First-principles data

Q: What does vdW-DF3-opt2 give for spinel ZnCr2Se4?
A: The magnetic moment per formula unit is 6.00 μB.